| Formula | Symmetry | Theory | Real part of the dielectric function at 633 nm | Dielectric loss factor ε″ at 633 nm wavelength |
|---|---|---|---|---|
| Sc6O5N | C2/m | r²SCAN | -11 | 2.4 |
| Pt3Ag5 | C2/m | r²SCAN | -11 | 17 |
| Sr2ScRh4Sn3 | P-4m2 | r²SCAN | 1.6 | 14 |
| CaPdPtSi2 | I-4m2 | r²SCAN | -8.5 | 12 |
| VNi6Al | P4/mmm | r²SCAN | -13 | 37 |
| La2Ag3Zn | Pmm2 | r²SCAN | -12 | 9.5 |
| brownmillerite Sr2Co2O5 | Ima2 | r2SCAN+U | 5.9 | 1.5 |
| Ca6Au5P | Immm | r²SCAN | -4.6 | 11 |
| Au7Ga | Fm-3m | r²SCAN | -12 | 11 |
| AgAuSe | P21 | r2SCAN+rVV10 | 11 | 6.6 |
| Mg2ZnIn | I4/mmm | r²SCAN | -22 | 29 |
| Pd5PtGa2 | Pbam | r²SCAN | -0.07 | 35 |
| Y3Pd2Zn | P4/mmm | r²SCAN | -6.2 | 11 |
| LiSr2Ge3 | Fmmm | r²SCAN | 13 | 11 |
| TaNi4Pt | F-43m | r²SCAN | -4.5 | 26 |
| Ni6Ge2B | P-62m | r²SCAN | 1.9 | 24 |
| As2Se | P-3m1 | r2SCAN+rVV10 | 23 | 32 |
| Sc3SiSe2 | Immm | r²SCAN | 6.7 | 12 |
| ordered NbW0.75Mo0.25 | Pmmm | r²SCAN | -4.3 | 19 |
| V2MnRh | P4/mmm | r²SCAN | -1.3 | 24 |
| ScNi5As | P4/mmm | r²SCAN | -9.3 | 27 |
| SrLa2MgIr | P4/mmm | r²SCAN | 0.18 | 15 |
| Mn2TiGa | P4/mmm | r²SCAN | 1.4 | 23 |
| BaRhAl9 | P63/mmc | r²SCAN | -7.5 | 34 |